Calculated properties

SrPd4SnP2 [P4/mmm] by DFT (r2SCAN) → interband part of Im ε(ω) at a photon energy of 0.5 eV 23, interband part of Im ε(ω) at a photon energy of 0.75 eV 25, interband part of Im ε(ω) at a photon energy of 1 eV 23, interband part of Im ε(ω) at a photon energy of 1.25 eV 32, interband part of Im ε(ω) at a photon energy of 1.5 eV 19, interband part of Im ε(ω) at a photon energy of 2 eV 9.8
LaCo2Ga9 [P6/mmm, no. 191] by DFT (r2SCAN) → interband part of Im ε(ω) at a photon energy of 3 eV 24, interband part of Im ε(ω) at a photon energy of 5 eV 12
MgRhAl3 [Pnma, no. 62] by DFT (r2SCAN) → interband part of Im ε(ω) at a photon energy of 0.5 eV 71, interband part of Im ε(ω) at a photon energy of 0.75 eV 58, interband part of Im ε(ω) at a photon energy of 1 eV 62, interband part of Im ε(ω) at a photon energy of 1.25 eV 45, interband part of Im ε(ω) at a photon energy of 1.5 eV 31, interband part of Im ε(ω) at a photon energy of 2 eV 23
Mg2MnTaN4 [P2/m, no. 10] by DFT (r2SCAN) → interband part of Im ε(ω) at a photon energy of 3 eV 9.6, interband part of Im ε(ω) at a photon energy of 5 eV 5.2
Y2ScAg [Imm2, no. 44] by DFT (r2SCAN) → interband part of Im ε(ω) at a photon energy of 0.5 eV 76, interband part of Im ε(ω) at a photon energy of 0.75 eV 45, interband part of Im ε(ω) at a photon energy of 1 eV 28, interband part of Im ε(ω) at a photon energy of 1.25 eV 19, interband part of Im ε(ω) at a photon energy of 1.5 eV 17, interband part of Im ε(ω) at a photon energy of 2 eV 13
Sr2Au3GaAl4 [P-4m2, no. 115] by DFT (r2SCAN) → interband part of Im ε(ω) at a photon energy of 3 eV 7.5, interband part of Im ε(ω) at a photon energy of 5 eV 5.6
Ta6RhIr5 [Immm] by DFT (r2SCAN) → interband part of Im ε(ω) at a photon energy of 3 eV 26, interband part of Im ε(ω) at a photon energy of 5 eV 14
Hf2ZnIn [P4/mmm, no. 123] by DFT (r2SCAN) → interband part of Im ε(ω) at a photon energy of 3 eV 13, interband part of Im ε(ω) at a photon energy of 5 eV 9.3
LaYPS [R3m, no. 160] by DFT (r2SCAN) → interband part of Im ε(ω) at a photon energy of 0.5 eV 5.1, interband part of Im ε(ω) at a photon energy of 0.75 eV 2.3, interband part of Im ε(ω) at a photon energy of 1 eV 1.0, interband part of Im ε(ω) at a photon energy of 1.25 eV 0.53, interband part of Im ε(ω) at a photon energy of 1.5 eV 0.35, interband part of Im ε(ω) at a photon energy of 2 eV 0.59
Hf2NbZn [P4/mmm, no. 123] by DFT (r2SCAN) → interband part of Im ε(ω) at a photon energy of 3 eV 19, interband part of Im ε(ω) at a photon energy of 5 eV 11
Ti2NbGa [P4/mmm, no. 123] by DFT (r2SCAN) → interband part of Im ε(ω) at a photon energy of 3 eV 17, interband part of Im ε(ω) at a photon energy of 5 eV 7.7
La2Rh2Ga [C2/c, no. 15] by DFT (r2SCAN) → interband part of Im ε(ω) at a photon energy of 3 eV 17, interband part of Im ε(ω) at a photon energy of 5 eV 7.4
LaCuZnAl2 [Imm2] by DFT (r2SCAN) → interband part of Im ε(ω) at a photon energy of 0.5 eV 50, interband part of Im ε(ω) at a photon energy of 0.75 eV 38, interband part of Im ε(ω) at a photon energy of 1 eV 27, interband part of Im ε(ω) at a photon energy of 1.25 eV 22, interband part of Im ε(ω) at a photon energy of 1.5 eV 21, interband part of Im ε(ω) at a photon energy of 2 eV 21
Ru4Al3Ge [Pmmm, no. 47] by DFT (r2SCAN) → interband part of Im ε(ω) at a photon energy of 0.5 eV 19, interband part of Im ε(ω) at a photon energy of 0.75 eV 5.9, interband part of Im ε(ω) at a photon energy of 1 eV 3.1, interband part of Im ε(ω) at a photon energy of 1.25 eV 2.1, interband part of Im ε(ω) at a photon energy of 1.5 eV 1.6, interband part of Im ε(ω) at a photon energy of 2 eV 3.6
Hf2MoRu5B2 [P4/mbm, no. 127] by DFT (r2SCAN) → interband part of Im ε(ω) at a photon energy of 3 eV 28, interband part of Im ε(ω) at a photon energy of 5 eV 13
Pt5As [C2/m, no. 12] by DFT (r2SCAN) → interband part of Im ε(ω) at a photon energy of 3 eV 14, interband part of Im ε(ω) at a photon energy of 5 eV 8.0
Sc4RuPd3 [P4/mmm] by DFT (r2SCAN) → interband part of Im ε(ω) at a photon energy of 3 eV 7.5, interband part of Im ε(ω) at a photon energy of 5 eV 13
Y6Ni2Al [Immm, no. 71] by DFT (r2SCAN) → interband part of Im ε(ω) at a photon energy of 0.5 eV 54, interband part of Im ε(ω) at a photon energy of 0.75 eV 46, interband part of Im ε(ω) at a photon energy of 1 eV 38, interband part of Im ε(ω) at a photon energy of 1.25 eV 31, interband part of Im ε(ω) at a photon energy of 1.5 eV 25, interband part of Im ε(ω) at a photon energy of 2 eV 17
CaLaNiSi [R3m, no. 160] by r2SCAN+rVV10 → interband part of Im ε(ω) at a photon energy of 3 eV 7.4, interband part of Im ε(ω) at a photon energy of 5 eV 3.9
La3Ir2Pt2Si4 [Immm, no. 71] by DFT (r2SCAN) → interband part of Im ε(ω) at a photon energy of 0.5 eV 50, interband part of Im ε(ω) at a photon energy of 0.75 eV 29, interband part of Im ε(ω) at a photon energy of 1 eV 33, interband part of Im ε(ω) at a photon energy of 1.25 eV 20, interband part of Im ε(ω) at a photon energy of 1.5 eV 17, interband part of Im ε(ω) at a photon energy of 2 eV 13
Ca3YS4 [Pmmm, no. 47] by DFT (r2SCAN) → interband part of Im ε(ω) at a photon energy of 0.5 eV 0.22, interband part of Im ε(ω) at a photon energy of 0.75 eV 4.1, interband part of Im ε(ω) at a photon energy of 1 eV 3.9, interband part of Im ε(ω) at a photon energy of 1.25 eV 2.0, interband part of Im ε(ω) at a photon energy of 1.5 eV 1.1, interband part of Im ε(ω) at a photon energy of 2 eV 0.39
Sr2Pd4Zn3Ge [P-4m2, no. 115] by DFT (r2SCAN) → interband part of Im ε(ω) at a photon energy of 0.5 eV 68, interband part of Im ε(ω) at a photon energy of 0.75 eV 53, interband part of Im ε(ω) at a photon energy of 1 eV 40, interband part of Im ε(ω) at a photon energy of 1.25 eV 27, interband part of Im ε(ω) at a photon energy of 1.5 eV 20, interband part of Im ε(ω) at a photon energy of 2 eV 12
Ba2PtBi3 [Fmmm] by r2SCAN+rVV10 → interband part of Im ε(ω) at a photon energy of 3 eV 8.7, interband part of Im ε(ω) at a photon energy of 5 eV 6.4
WMn4Al3 [P4/mmm, no. 123] by DFT (r2SCAN) → interband part of Im ε(ω) at a photon energy of 0.5 eV 21, interband part of Im ε(ω) at a photon energy of 0.75 eV 25, interband part of Im ε(ω) at a photon energy of 1 eV 26, interband part of Im ε(ω) at a photon energy of 1.25 eV 39, interband part of Im ε(ω) at a photon energy of 1.5 eV 33, interband part of Im ε(ω) at a photon energy of 2 eV 24